r2SCAN meta-GGA gives a (111)-oriented surface of half-Heusler titanium nickel stannide (terminated by Sn over Ni and, on the other side, terminated by Ti over Ni) an average surface energy of the two slab faces of 1.86 J/m^2 and a mean tensile surface stress τ (in-plane average) of 0.5 N/m.

r2SCAN meta-GGA gives the (101) surface of BaRh2GeP (space group I4mm) (ending in half a plane of Ba over Rh) an average surface energy of the two slab faces of 1.16 J/m^2 and a mean tensile surface stress τ (in-plane average) of 0.5 N/m.

r2SCAN meta-GGA gives a (10-11)-oriented surface of Mn2Nb (space group No. 194) (terminated by 2 Mn over Mn and, on the other side, terminated by Nb over NbMn) an average surface energy of the two slab faces of 2.39 J/m^2 and a mean tensile surface stress τ (in-plane average) of 0.7 N/m.

r2SCAN meta-GGA predicts that a (101)-oriented surface of Ge2Ni3 (space group No. 51) (terminated by Ge over 2 Ni and, on the other side, terminated by Ge over Ni) has an average surface energy of the two slab faces of 1.67 J/m^2 and a mean tensile surface stress τ (in-plane average) of 1.9 N/m.

r2SCAN meta-GGA gives a (010)-oriented surface of Ho2InNi2 (space group No. 65) (terminated by Ho over Ni and, on the other side, terminated by In over Ho) an average surface energy of the two slab faces of 1.28 J/m^2 and a mean tensile surface stress τ (in-plane average) of 0.6 N/m.

r2SCAN meta-GGA predicts that a (021)-oriented surface of Al5Co6Si (space group No. 65) (terminated by Al over Co and Al and, on the other side, terminated by Co over Al and Co) has an average surface energy of the two slab faces of 2.56 J/m^2 and a mean tensile surface stress τ (in-plane average) of 2.2 N/m.

r2SCAN meta-GGA gives a (011)-oriented surface of AlBa4Zn3 (space group No. 25) (terminated by 2 Ba over ZnAl and, on the other side, terminated by 2 Ba over 2 Zn) an average surface energy of the two slab faces of 0.52 J/m^2 and a mean tensile surface stress τ (in-plane average) of 0.6 N/m.

r2SCAN meta-GGA gives a (10-11)-oriented surface of Ca4O6Ru (space group No. 167) (terminated by O over 2 Ca and, on the other side, terminated by Ca over O) an average surface energy of the two slab faces of 1.24 J/m^2 and a mean tensile surface stress τ (in-plane average) of 0.7 N/m.

r2SCAN meta-GGA predicts that a (001)-oriented surface of AsS4Sc5 (space group No. 71) (terminated by half a plane of ScS over ScS, ScS and ScAs and, on the other side, terminated by half a plane of ScS over ScS and ScAs) has an average surface energy of the two slab faces of 1.01 J/m^2 and a mean tensile surface stress τ (in-plane average) of 0.9 N/m.

r2SCAN meta-GGA predicts that a (0001)-oriented surface of Ge4Ir (space group No. 152) (terminated by 2 Ge over Ge and, on the other side, terminated by Ge over Ir) has an average surface energy of the two slab faces of 1.34 J/m^2 and a mean tensile surface stress τ (in-plane average) of 0.5 N/m.

r2SCAN+rVV10 gives a (001)-oriented surface of germanium ditelluride (space group No. 15) (terminated by Ge over Te and, on the other side, terminated by Te over Te) an average surface energy of the two slab faces of 0.39 J/m^2 and a mean tensile surface stress τ (in-plane average) of 0.6 N/m.

r2SCAN meta-GGA predicts that a (001)-oriented surface of C4Ta5Ti (space group No. 12) (terminated by Ta over Ta and C and, on the other side, terminated by Ta over C and Ta) has an average surface energy of the two slab faces of 3.26 J/m^2 and a mean tensile surface stress τ (in-plane average) of 1.8 N/m.

r2SCAN meta-GGA gives a (111)-oriented surface of La3Ru4Sn13 (space group No. 223) (terminated by 3 Sn over Sn and, on the other side, terminated by 3 Sn over La3Ru4) an average surface energy of the two slab faces of 1.14 J/m^2 and a mean tensile surface stress τ (in-plane average) of 0.7 N/m.

r2SCAN meta-GGA gives a (210)-oriented surface of B2GeIr5Mg2 (space group No. 127) (terminated by Ir2B2 over Ir and, on the other side, terminated by Mg over Mg and Ir3Ge) an average surface energy of the two slab faces of 2.18 J/m^2 and a mean tensile surface stress τ (in-plane average) of 2.0 N/m.

r2SCAN meta-GGA gives a (100)-oriented surface of L21-AlNi2Ti (terminated by 2 Ni over TiAl and, on the other side, terminated by TiAl over 2 Ni) an average surface energy of the two slab faces of 2.55 J/m^2 and a mean tensile surface stress τ (in-plane average) of 3.0 N/m.

r2SCAN meta-GGA gives the (0001) surface of Zr2VFe3 (space group R-3m) (ending in Zr over V and, on the other side, ending in 3 Fe over Zr) an average surface energy of the two slab faces of 2.41 J/m^2 and a mean tensile surface stress τ (in-plane average) of 0.5 N/m.